## RbPbIrBr6 (P-31c)
r2SCAN+rVV10 results
Bader partial charge averaged over Rb sites: 0.85 e
Bader partial charge averaged over Pb sites: 1.19 e
Bader partial charge averaged over Ir sites: 0.73 e
Bader partial charge averaged over Br sites: -0.46 e

## Na$_3$Ga$_3$GeO$_8$ (R-3m, No. 166)
DFT (r2SCAN) results
Ge–O nearest-neighbor distance: 1.92 Å
Ga–O nearest-neighbor distance: 1.99 Å
Na–O nearest-neighbor distance: 2.36 Å

## Y$_2$PdAl$_3$ (P6$_3$/mmc, No. 194)
DFT (r2SCAN) results
product of resistivity and electron mean free path along the least favourable axis: 17.9 ×10⁻¹⁶ Ω m²

## YSc$_2$Fe (P4/mmm, No. 123)
DFT (r2SCAN) results
principal component of the electric field gradient at the yttrium site: -7.03 ×10²¹ V/m²
electric field gradient asymmetry η at the yttrium nucleus: 0.00
principal component of the electric field gradient at the scandium site: 0.13 ×10²¹ V/m²
electric field gradient asymmetry η at the scandium nucleus: 0.00
size of the Sc NMR quadrupolar coupling C$_Q$: 0.701 MHz
highest Sc NQR frequency: 0.150 MHz

## Li$_2$Be$_4$CN$_2$ (P-3m1, No. 164)
HSE06+D3 results
calculated band gap: 2.53 eV

## K2Mg2Si2O7 (P-31m)
DFT (r2SCAN) results
principal component of the electric field gradient at the potassium site: -5.01 ×10²¹ V/m²
electric field gradient asymmetry η at the potassium nucleus: 0.00
size of the K NMR quadrupolar coupling C$_Q$: 7.30 MHz
highest K NQR frequency: 3.65 MHz
principal component of the electric field gradient at the magnesium site: 0.081 ×10²¹ V/m²
electric field gradient asymmetry η at the magnesium nucleus: 0.00

## FeCo$_3$Ni$_2$ (Cmmm, No. 65)
DFT (r2SCAN) results
incompressibility: 207 GPa

## Na$_2$CdNiCl$_6$ (R3, No. 146)
r2SCAN+U results
electron density-of-states effective mass: 8.7 m_e
N$_c$ at 300 K: 6.4e+20 cm⁻³
spacing of the two lowest conduction bands in the spin channel of the CBM: 0.02 eV
m$_h$*: 21 m_e
hole DOS mass m$_{dh}$: 18 m_e
effective density of states in the valence band at 300 K: 1.9e+21 cm⁻³